Formula; Space group; Functional; Effective mass of electrons [m₀]
rhombohedral Ce2SiBr2; R-3m; r2SCAN+rVV10; 0.54